First-principles data

thiospinel CuTi2S4 [Fd-3m], Cl substituting for S, 12.5% Cl | vdW-DF (remark: doubtful) | density of states within about 0.4 eV of the Fermi energy 0.684 states/eV per atom
Na [Im-3m] | GGA-PBEsol | highest zone-center phonon frequency of the computed cell 126.3 cm⁻¹ | VRH Poisson's ratio 0.341; vs lab value: Poisson's ratio = 0.32 (bcc, polycrystal, derived from measured elastic moduli)
Rb2SbCl2F3 [Cmc2_1, orthorhombic] | DD-r2SCANH with spin-orbit coupling | theoretical bandgap energy 7.34 eV
MoCoP [Pnma] | r²SCAN | net spin moment 0.05 Bohr magnetons per atom